Crystal & Space group & Case & Method & Remark & Result \\
\hline
rhombohedral BaSiO$_3$ & R$\bar{3}$m & n-type carriers & HSE06 + SOC & - & peak relaxation-time-normalized power factor at 300 K 2.8 ×10¹⁰ W/(m K² s); peak relaxation-time-normalized power factor at 600 K 8.1 ×10¹⁰ W/(m K² s); peak relaxation-time-normalized power factor at 900 K 15 ×10¹⁰ W/(m K² s) \\
monoclinic B$_2$S$_2$O$_9$ & C2 & n-type carriers & r2SCAN + SOC & - & peak relaxation-time-normalized power factor at 300 K 3.3 ×10¹⁰ W/(m K² s); peak relaxation-time-normalized power factor at 600 K 8.9 ×10¹⁰ W/(m K² s); peak relaxation-time-normalized power factor at 900 K 15 ×10¹⁰ W/(m K² s) \\
orthorhombic In$_2$S$_3$ & Imm2 & n-type carriers & HSE06 + SOC & - & peak relaxation-time-normalized power factor at 300 K 1.9 ×10¹⁰ W/(m K² s); peak relaxation-time-normalized power factor at 600 K 5.1 ×10¹⁰ W/(m K² s); peak relaxation-time-normalized power factor at 900 K 9.2 ×10¹⁰ W/(m K² s) \\
rhombohedral Cu$_3$VTe$_3$S & R3m & hole-type charge carriers & r2SCAN + SOC & The undoped crystal's own electrons and holes change the coefficient by 10 μV/K or more up to 10¹⁸ per cm³ at 600 K and up to 10¹⁹ at 900 K, and the second set's often at heavier doping and lower temperature too. Those values hang on the gap, and on giving electrons and holes the same relaxation time. r2SCAN usually makes a gap too narrow. HSE06 gives these bands a gap of 0.99 eV & maximum PF/τ at 300 K with a Seebeck coefficient of at least 100 μV/K in magnitude 2.5 ×10¹⁰ W/(m K² s); maximum PF/τ at 600 K with a Seebeck coefficient of at least 100 μV/K in magnitude 18 ×10¹⁰ W/(m K² s) \\
ZnCN2 & R-3m & electrons & HSE06 + SOC & - & peak relaxation-time-normalized power factor at 300 K 11 ×10¹⁰ W/(m K² s); peak relaxation-time-normalized power factor at 600 K 30 ×10¹⁰ W/(m K² s); peak relaxation-time-normalized power factor at 900 K 55 ×10¹⁰ W/(m K² s) \\
post-aragonite BaCO$_3$ & - & n-type carriers & HSE06 + SOC & - & peak relaxation-time-normalized power factor at 300 K 44 ×10¹⁰ W/(m K² s); peak relaxation-time-normalized power factor at 600 K 71 ×10¹⁰ W/(m K² s); peak relaxation-time-normalized power factor at 900 K 83 ×10¹⁰ W/(m K² s) \\
monoclinic CuPt$_2$S$_4$ & P2/m & n-type carriers & r2SCAN + SOC & The undoped crystal's own electrons and holes change the coefficient by 10 μV/K or more up to 10¹⁹ per cm³ at 600 K and up to 10²⁰ at 900 K, and the second set's often at heavier doping and lower temperature too. Those values hang on the gap, and on giving electrons and holes the same relaxation time. r2SCAN usually makes a gap too narrow. HSE06 gives these bands a gap of 0.98 eV & peak relaxation-time-normalized power factor at 300 K 15 ×10¹⁰ W/(m K² s); peak relaxation-time-normalized power factor at 600 K 42 ×10¹⁰ W/(m K² s); peak relaxation-time-normalized power factor at 900 K 65 ×10¹⁰ W/(m K² s) \\
tetragonal Ca$_3$SnTe$_4$ & P4/mmm & hole-type charge carriers & r2SCAN + SOC & The undoped crystal's own electrons and holes change the coefficient by 10 μV/K or more up to 10¹⁸ per cm³ at 900 K, and the second set's often at heavier doping and lower temperature too. Those values hang on the gap, and on giving electrons and holes the same relaxation time. r2SCAN usually makes a gap too narrow. HSE06 gives these bands a gap of 0.86 eV & peak relaxation-time-normalized power factor at 300 K 9.0 ×10¹⁰ W/(m K² s); peak relaxation-time-normalized power factor at 600 K 16 ×10¹⁰ W/(m K² s) \\
trigonal AlGeO$_3$ & P$\bar{3}$1m & hole-type charge carriers & r2SCAN + SOC & - & maximum PF/τ at 300 K with a Seebeck coefficient of at least 100 μV/K in magnitude 5.5 ×10¹⁰ W/(m K² s) \\
monoclinic Ge$_2$SeS & P2$_1$/m & n-type carriers & HSE06 + SOC & - & peak relaxation-time-normalized power factor at 300 K 27 ×10¹⁰ W/(m K² s); peak relaxation-time-normalized power factor at 600 K 61 ×10¹⁰ W/(m K² s); peak relaxation-time-normalized power factor at 900 K 95 ×10¹⁰ W/(m K² s) \\
Ba2Sb2O2Se3 & C2/m & holes & r2SCAN + SOC & The undoped crystal's own electrons and holes change the coefficient by 10 μV/K or more up to 10¹⁸ per cm³ at 900 K, and the second set's often at heavier doping and lower temperature too. Those values hang on the gap, and on giving electrons and holes the same relaxation time. r2SCAN usually makes a gap too narrow. HSE06 gives these bands a gap of 1.39 eV & peak relaxation-time-normalized power factor at 300 K 10 ×10¹⁰ W/(m K² s); peak relaxation-time-normalized power factor at 600 K 30 ×10¹⁰ W/(m K² s); peak relaxation-time-normalized power factor at 900 K 48 ×10¹⁰ W/(m K² s) \\
monoclinic Mg$_2$Te$_3$O$_8$ & C2/c & hole-type charge carriers & HSE06 + SOC & - & peak relaxation-time-normalized power factor at 300 K 17 ×10¹⁰ W/(m K² s); peak relaxation-time-normalized power factor at 600 K 25 ×10¹⁰ W/(m K² s); peak relaxation-time-normalized power factor at 900 K 28 ×10¹⁰ W/(m K² s) \\
orthorhombic Cs$_3$OCl & Pnma & n-type carriers & HSE06 + SOC & - & peak relaxation-time-normalized power factor at 300 K 2.5 ×10¹⁰ W/(m K² s); peak relaxation-time-normalized power factor at 600 K 7.3 ×10¹⁰ W/(m K² s) \\
triclinic Cu$_3$AuS$_2$ & P1 & n-type carriers & r2SCAN + SOC & The undoped crystal's own electrons and holes change the coefficient by 10 μV/K or more up to 10¹⁸ per cm³ at 600 K and up to 10¹⁹ at 900 K, and the second set's often at heavier doping and lower temperature too. Those values hang on the gap, and on giving electrons and holes the same relaxation time. r2SCAN usually makes a gap too narrow. HSE06 gives these bands a gap of 1.12 eV & maximum PF/τ at 300 K with a Seebeck coefficient of at least 100 μV/K in magnitude 6.8 ×10¹⁰ W/(m K² s) \\
triclinic C$_{14}$H$_{18}$CdO$_{12}$S$_2$ & P$\bar{1}$ & hole-type charge carriers & r2SCAN + SOC & The holes are so heavy that they may hop rather than move in bands, which the calculation assumes & peak relaxation-time-normalized power factor at 300 K 4.5 ×10¹⁰ W/(m K² s); peak relaxation-time-normalized power factor at 600 K 5.4 ×10¹⁰ W/(m K² s); peak relaxation-time-normalized power factor at 900 K 4.6 ×10¹⁰ W/(m K² s) \\
hexagonal Ba$_3$(BO$_3$)P & P6$_3$/mmc & hole-type charge carriers & HSE06 + SOC & - & peak relaxation-time-normalized power factor at 300 K 26 ×10¹⁰ W/(m K² s); peak relaxation-time-normalized power factor at 600 K 41 ×10¹⁰ W/(m K² s); peak relaxation-time-normalized power factor at 900 K 46 ×10¹⁰ W/(m K² s) \\